First-principles data

PBEsol predicts that tetragonal Co₈Ta₂TiW (P4̄m2, tetragonal) has a volume of the unit cell (Z = 1) of 143.1 Å³.
MACE-MPA-0 (machine-learned potential) predicts that orthorhombic Pt₃Sn₂Zn₃ (Pmm2, orthorhombic) has a unit-cell volume (8 atoms) of 137.4 Å³.
r2SCAN predicts that hexagonal C₄Hf₆SiV (P6̄m2, hexagonal) has a unit cell volume of 176.7 Å³ and a number of formula units Z of 1.
r2SCAN predicts that cubic NPdTi₃ (Pm3̄m, cubic) has a cell volume V of 68.45 Å³ and a number of atoms in the cell of 5.
PBE predicts that Ba2TiSnO6 (P4/mmm) has a unit cell volume (10 atoms) of 137.8 Å³ and a volume per atom of 13.78 Å³.
CHGNet 0.3.0 (machine-learned potential) gives O₂Ti (anatase) a unit cell volume (Z = 4) of 140.6 Å³.
HSE06+D3(BJ) predicts that monoclinic ordered WTe₁.₇₅S₀.₂₅ (Pm, monoclinic) has a volume of the unit cell of 274.2 Å³ and a number of atoms in the cell of 12.
PBEsol+D3 predicts that LaCdGa2Al4 (P4/mmm) has a unit cell volume (Z = 1) of 159.2 Å³.
MS1 predicts that trigonal Hf₂Rh (P3̄m1, trigonal) has a unit cell volume of 107.6 Å³, a number of formula units Z of 2 and a volume per atom of 17.94 Å³.
PBE predicts that tetragonal AgInO₆Ti₂ (I4̄2m, tetragonal) has a unit-cell volume (Z = 2) of 228.1 Å³ and a volume per atom of 11.40 Å³.
r2SCAN gives CaRhGa (Pnma) a unit cell volume (12 atoms) of 231.0 Å³.
vdW-DF3-opt2 predicts that Cs5Ag3Cl4 (P-3m1) has a volume of the conventional unit cell (12 atoms) of 452.8 Å³.
HSE06+D3 predicts that orthorhombic SSe₂Y (Cmcm, orthorhombic) has a unit cell volume of 330.1 Å³ and a number of formula units Z of 4.
PBE gives cubic Ir₃Nb (Pm3̄m, cubic) a conventional cell volume of 60.29 Å³ and a number of atoms in the cell of 4.
r2SCAN gives hexagonal MnN₂W (P6₃/mmc, hexagonal) a unit cell volume of 80.72 Å³ and a number of atoms in the cell of 8.
MACE-MPA-0 (machine-learned potential) gives tetragonal Hf₃O₁₀Sr₄ (I4/mmm, tetragonal) a unit cell volume of 501.2 Å³ and a number of formula units Z of 2.
HSE06 predicts that tetragonal AgAlTe₄Zn₂ (I4̄, tetragonal) has a unit cell volume (16 atoms) of 478.1 Å³.
PBE gives orthorhombic CaHf₂O₆Sn (Amm2, orthorhombic) a unit cell volume of 276.2 Å³ and a number of atoms in the cell of 20.
r2SCAN+rVV10 predicts that orthorhombic AlO₉P₃ (Pnma, orthorhombic) has a cell volume V of 789.4 Å³ and a number of formula units Z of 4.
SevenNet-0 (machine-learned potential) gives rhombohedral HLiNbO₆Ta (R3, rhombohedral) a conventional cell volume (hexagonal axes, 30 atoms) of 298.9 Å³.
r2SCAN predicts that FeMo2O4 (Ima2) has a cell volume V (Z = 4) of 308.8 Å³.
r2SCAN gives SrPb(CO3)2 (R3m) a unit cell volume (hexagonal axes) of 779.4 Å³ and a number of atoms in the cell of 60.
r2SCAN predicts that monoclinic GeLa₄P₂Se (P2/m, monoclinic) has a unit-cell volume of 230.1 Å³ and a number of formula units Z of 1.
PBEsol gives tetragonal AlCl₆Na₂Tl (P4/mmm, tetragonal) a volume of the conventional unit cell (Z = 1) of 298.2 Å³.